La5Ni2In (space group I4/mcm, #140) by r²SCAN -> average Bader volume of La 27.6 Å³, average Bader volume of Ni 24.7 Å³, average Bader volume of In 40.1 Å³
Na2IrCuH6 (space group P-3m1) by r²SCAN -> average Bader volume of Na 10.0 Å³, average Bader volume of Ir 19.4 Å³, average Bader volume of Cu 18.7 Å³, average Bader volume of H 9.2 Å³
Ca2TiO(PO4)2 (space group Cc) by r²SCAN -> average Bader volume of Ca 12.1 Å³, average Bader volume of Ti 6.8 Å³, average Bader volume of P 2.7 Å³, average Bader volume of O 13.7 Å³
CsTlSiSeS2 (space group C2/m, #12) by r²SCAN+rVV10 -> average Bader volume of Cs 37.8 Å³, average Bader volume of Tl 33.3 Å³, average Bader volume of Si 6.5 Å³, average Bader volume of Se 38.8 Å³, average Bader volume of S 33.3 Å³
CaPdSb (space group P-6m2, #187) by r²SCAN -> average Bader volume of Ca 13.9 Å³, average Bader volume of Pd 25.6 Å³, average Bader volume of Sb 30.7 Å³
Ag5CuF8 (space group I-4, #82) by r²SCAN+U -> average Bader volume of Ag 16.3 Å³, average Bader volume of Cu 9.6 Å³, average Bader volume of F 11.5 Å³
ScNbRh2 (space group P4/mmm) by r²SCAN -> average Bader volume of Sc 9.8 Å³, average Bader volume of Nb 14.0 Å³, average Bader volume of Rh 20.2 Å³
AuAlO2 (space group R-3m) by r²SCAN -> average Bader volume of Au 17.7 Å³, average Bader volume of Al 3.3 Å³, average Bader volume of O 11.8 Å³
Ti2TaNb (space group P4/mmm) by r²SCAN -> average Bader volume of Ti 12.2 Å³, average Bader volume of Ta 24.0 Å³, average Bader volume of Nb 22.3 Å³
Sr3YZn4 (space group P4/mmm, #123) by r²SCAN -> average Bader volume of Sr 21.8 Å³, average Bader volume of Y 18.5 Å³, average Bader volume of Zn 33.7 Å³
LiBr·2H2O (space group P21/c) by r²SCAN+rVV10 -> average Bader volume of Li 3.3 Å³, average Bader volume of O 17.3 Å³, average Bader volume of H 2.4 Å³, average Bader volume of Br 38.0 Å³
Cs3LaAc2O6 (space group C2/m, #12) by r²SCAN -> average Bader volume of Cs 32.8 Å³, average Bader volume of La 19.7 Å³, average Bader volume of Ac 22.8 Å³, average Bader volume of O 17.3 Å³
La2PdPt4Ge3 (space group P-4m2, #115) by r²SCAN -> average Bader volume of La 20.8 Å³, average Bader volume of Pd 17.8 Å³, average Bader volume of Pt 22.5 Å³, average Bader volume of Ge 15.5 Å³
Hf2AsP (space group R3m, #160) by r²SCAN -> average Bader volume of Hf 14.0 Å³, average Bader volume of As 24.8 Å³, average Bader volume of P 22.2 Å³
La5InGe2 (space group I4/mcm, #140) by r²SCAN -> average Bader volume of La 28.3 Å³, average Bader volume of In 46.7 Å³, average Bader volume of Ge 33.3 Å³
CuAlTiS4 (space group Imma, #74) by r²SCAN -> average Bader volume of Cu 13.5 Å³, average Bader volume of Al 4.6 Å³, average Bader volume of Ti 8.9 Å³, average Bader volume of S 24.2 Å³
Mn21Ga2C6 (space group C2, #5) by r²SCAN -> average Bader volume of Mn 10.9 Å³, average Bader volume of Ga 15.4 Å³, average Bader volume of C 10.3 Å³
Sr2Pt4CuP3 (space group P-4m2, #115) by r²SCAN -> average Bader volume of Sr 16.6 Å³, average Bader volume of Pt 21.2 Å³, average Bader volume of Cu 12.7 Å³, average Bader volume of P 16.3 Å³
Sc2PuCl6 (space group C2/m, #12) by r²SCAN+rVV10 -> average Bader volume of Sc 11.3 Å³, average Bader volume of Pu 22.7 Å³, average Bader volume of Cl 28.7 Å³
LiAgCuBr4 (space group Imma, #74) by r²SCAN+U+rVV10 -> average Bader volume of Li 3.8 Å³, average Bader volume of Ag 20.1 Å³, average Bader volume of Cu 12.3 Å³, average Bader volume of Br 31.4 Å³
Rh2VSi (space group Cmcm, #63) by r²SCAN -> average Bader volume of Rh 16.5 Å³, average Bader volume of V 9.7 Å³, average Bader volume of Si 10.8 Å³
Y4MgRu2Ag (space group R-3m, #166) by r²SCAN -> average Bader volume of Y 16.5 Å³, average Bader volume of Mg 10.0 Å³, average Bader volume of Ru 36.5 Å³, average Bader volume of Ag 25.9 Å³
Ag2Cu2O3 (space group I41/amd) by r²SCAN -> average Bader volume of Ag 19.1 Å³, average Bader volume of Cu 10.4 Å³, average Bader volume of O 11.1 Å³
SrHfBr6 (space group C2/m, #12) by r²SCAN+rVV10 -> average Bader volume of Sr 19.8 Å³, average Bader volume of Hf 12.5 Å³, average Bader volume of Br 39.0 Å³